Simulation summary

We ran PET-OMAD-S (machine-learned potential) on rock-salt ZrC in Fm-3m (-1.5% biaxial strain in the (001) plane) and found that its wavenumber of the lowest-lying optical phonon at the Brillouin zone centre (negative if imaginary) is 382.6 cm-1.